Li2HgSiSe4 (I-42m) / PBEsol+D3(BJ) / cell volume: 363.5 Å³ / number of atoms in the cell: 16
trigonal K₂PtC₂ (#164) / r²SCAN / unit cell volume (Z = 1): 118.4 Å³
Gd2S3-type Y₂O₃ (#62) / r²SCAN / volume of the unit cell (20 atoms): 256.0 Å³
tetragonal Li₄WO₄ (#87) / GGA-PBE / volume of the unit cell (18 atoms): 193.1 Å³
triclinic HfSe₂Br₂ (#2) / HSE06+D3(BJ) / volume of the unit cell: 261.8 Å³ / number of atoms in the cell: 10
monoclinic InGaAl₂Sb₂As₂ (#6) / LDA / volume of the unit cell: 211.5 Å³ / number of atoms in the cell: 8 / volume per atom: 26.44 Å³
trigonal ScPd₂Zn₂ (#164) / HSE / unit cell volume (5 atoms): 88.70 Å³
orthorhombic CoCu₃Al₂ (#65) / GGA-PBEsol / cell volume V (Z = 2): 143.5 Å³